DFT results

When Ba2Ga4Pt3Zn in P-4m2, No. 115 is calculated with DFT-r2SCAN, the zz component of the Ba electric-field-gradient tensor in its principal axis system is 2.26 ×10²¹ V/m², the ηQ(Ba) is 0.10, the absolute value of the nuclear quadrupole coupling constant of barium is 12.9 MHz, the Ba NQR frequency ν_NQR (highest line) is 6.46 MHz, the zz component of the Zn electric-field-gradient tensor in its principal axis system is 0.52 ×10²¹ V/m² and the ηQ(Zn) is 0.00. When HgI8Mn3 in R-3m, No. 166 is calculated with r2SCAN+U+rVV10, the magnitude of the Mn spin magnetic moment with spin-orbit coupling is 4.63 μB. When AlZn3 in I4/mmm, No. 139 is calculated with PET-OMAD-S (machine-learned potential), the frequency of the lowest Γ-point optical mode (negative values denote imaginary frequencies) is 107.7 cm^-1. When Ge6Mn6Tb in P6/mmm, No. 191 is calculated with DFT-PBEsol, the current-weighted MFP at 300 K is 8.9 nm and the absolute value of the transport spin polarization is 0.0 %.